DFT results

PBEsol predicts that 2H-CuInO2 (P63/mmc) (at 2 GPa) has a calculated smallest direct gap of 0.746 eV. HSE06 predicts that HgBeCl$_{3}$ (C2/m) has a calculated E$_{g}$^dir of 4.20 eV. VASP (PBEsol with hybrid band edges) predicts that CuI doped to 10^15.5 cm⁻³ with lithium and grown at 270 °C in 10^0 bar of hydrogen with the anion chemical potential a fraction 0.9 of the way from the anion-poor to the anion-rich limit (remark: hydrogen from H2 or its compound with the anion, whichever gives it the lower chemical potential) has a log₁₀ of the valence-band hole concentration in cm⁻³ of 19.11, a base-10 logarithm of the compensating charge per cubic centimeter of 17.17, a common logarithm of the solubility per cubic centimeter of 21.31 and a supersaturation Δμ of -0.626 eV. PBE+D3 gives a two-dimensional crystal of GeSSe (P3m1) (N = 3 layers) a cleavage energy E$_{cl}$ of 0.33 J m-2. PBE gives Eu$_{2}$CuS$_{3}$ (Cmcm) a mean atomic volume of 22.1 Å³ per atom. PBEsol gives KV$_{5}$Se$_{8}$ (C2/m) a formation energy from the elements of -0.83 eV atom⁻¹. r2SCAN+rVV10 predicts that Bi(IO$_{3}$)$_{3}$ (R$\bar{3}$) (remark: without LO-TO splitting) has a highest Γ-point phonon frequency of 795 cm-1. r2SCAN+D4 gives BiCdTe (R-3m) a mean atomic volume of 34.3 Å³ per atom. HSEsol predicts that PbSnS$_{2}$ (Pmc2$_{1}$) has a formation energy from the elements of -0.52 eV atom⁻¹. r2SCAN+U gives Cs$_{12}$Cr$_{5}$O$_{16}$F$_{7}$ (R3) (remark: the magnetic order is undecided) a largest atom-resolved magnetic moment of 2.41 μB, a net magnetization of 0.04 T and an energy advantage of parallel spin alignment over the best alternative arrangement of 0.0 meV per magnetic atom. PBEsol+D3(BJ) gives a two-dimensional crystal of 2H-cadmium(II) iodide (N = 4 layers) a cleavage energy E$_{cl}$ of 0.41 J m-2. r2SCAN gives Na (Im-3m) a DOS within ~0.2 eV of E$_{F}$ of 0.443 states/eV per atom, an average v$_{F}$ of 11.16 10⁵ m/s, a direction-averaged Drude plasma frequency of 6.101 eV and an orientation-averaged ρλ product of 14.37 10⁻¹⁶ Ω m². When Na (Im-3m) is measured, the plasma energy is 5.91 eV (from optical plasma edge, core polarisation neglected). r2SCAN predicts that Zr$_{8}$Ti (Pmmm) has a mass density of 6.37 g cm⁻³, an energy above the convex hull of competing phases of 20 meV atom⁻¹, a cohesive energy E$_{c}$ of 5.56 eV atom⁻¹ and a density of states at the Fermi energy of 0.85 per eV per atom. PET-OMAD-S (machine-learned potential) predicts that ordered CdSe$_{0.75}$S$_{0.25}$ (Cm) has a polycrystalline transverse sound velocity of 1.642 km/s and a Θ$_{D}$ (elastic) of 183.2 K. r2SCAN+rVV10 predicts that ScS (P63/mmc) has a mass density of 3.58 g cm⁻³, a cohesive energy E$_{c}$ of 5.73 eV atom⁻¹ and a density of states at the Fermi energy of 0.54 per eV per atom. As measured, ScS (Fm-3m) has a density of 3.59 g/cm³ (pycnometry). HSE06 predicts that Na3SbS4 (I-43m) has a calculated E$_{g}$^dir of 3.10 eV.